DFT results

| Compound | Symmetry | Case | Functional | Remark | Result |
|---|---|---|---|---|---|
| NbFeSi2 | Pbam | - | DFT (r2SCAN) | - | magnetic moment 0.00 μ_B/atom |
| V2MoPt8 | C2/m | - | DFT (r2SCAN) | - | electric field gradient (EFG) Vzz at vanadium nuclei -1.65 ×10²¹ V/m²; asymmetry parameter of the electric field gradient at V 0.97; magnitude of the V quadrupole coupling constant 2.07 MHz; frequency of the uppermost V NQR line 0.399 MHz; electric field gradient (EFG) Vzz at molybdenum nuclei 0.87 ×10²¹ V/m² |
| hexagonal Ba7Cl2F12 | P-6 | - | r²SCAN, Reuss's bound at 300 K | - | r2SCAN-calculated K_Reuss at 300 K 52.4 GPa |
| tetragonal Nb5Ge3 | - | - | DFT (r2SCAN) | - | average volume per atom 16.8 Å^3/atom |
| 4H-carborundum | P63mc | P_Si-P_Si | DFT (r2SCAN) | - | complex binding energy (energy cost of separating the pair) for P_Si• + P_Si• ⇌ (P_Si–P_Si)•• -0.50 eV |
| amorphous Al2O3 covered by NiW | - | - | DFT (r2SCAN) | a learned potential made the glass; this method failed a lab check: effective work function on HfO₂ | effective work function of the metal on the dielectric 4.197 eV |
| wurtzite magnesium selenide | P63mc | - | r²SCAN+rVV10 | - | vib. free energy (50 K) 35 meV/atom; vib. free energy (100 K) 31 meV/atom; vib. free energy (200 K) 13 meV/atom; vib. free energy (298 K) -16 meV/atom; vib. free energy (600 K) -145 meV/atom; vib. free energy (1000 K) -376 meV/atom |
| HfTaAl2 | P4/mmm | - | optB88-vdW | - | average volume per atom 17.9 Å^3/atom |
| tetragonal Pt8Ta | I4/mmm | - | DFT (r2SCAN) | - | mean Ta Bader volume 11.2 Å³; mean Pt Bader volume 15.9 Å³ |
| Co2Fe3W(PO4)6 | R3 | - | r²SCAN+U | - | computed V(∂Eg^dir/∂V) -2.40 eV; fractional change in magnetic moment per fractional change in volume 0.06; bulk modulus of elasticity 142 GPa |
| orthorhombic PtRuMoTa | Pmmm | - | HSE12s+SOC | - | DOS within ~0.2 eV of EF 0.586 states/eV per atom; Fermi-surface average of vF 6.385 10⁵ m/s |
| alpha-dibismuth trimolybdenum dodecaoxide | - | temperature: 300 K | DFT (r2SCAN) | - | median phonon mean free path for heat conduction 6.3 nm; median vg (heat carriers) 1.8 km s⁻¹; median relaxation time of heat-carrying phonons 2.8 ps |